Calculated properties

Sc2HfC2 (Immm)
functional: DFT-HSE06
unit cell volume (Z = 2): 153.0 Å³
volume per atom: 15.30 Å³